With HSE03, we obtain for Ti₂N (P-3m1, #164) a calculated band gap of 0.00 eV.
Calculations on Ti3AtCl7 (Cm) with r2SCAN+U+rVV10 yield an effective electron mass in the b direction of 3.1 m₀ and an electron effective mass along the a axis of 7.5 m₀.
Calculations on CeAg₂SnBr₈ (P2/m, #10) with r2SCAN+rVV10 yield a magnetic moment per atom of 0.06 μ_B/atom.
With r²SCAN, we obtain for CsInHfF₆ (P312, #149) a Vzz at the Cs nucleus of 1.90 ×10²¹ V/m², a quadrupole asymmetry parameter for cesium of 0.00, a Cs NQCC (absolute value) of 0.157 MHz, a highest Cs NQR frequency of 0.034 MHz, a Vzz at the In nucleus of 3.30 ×10²¹ V/m² and a quadrupole asymmetry parameter for indium of 0.00.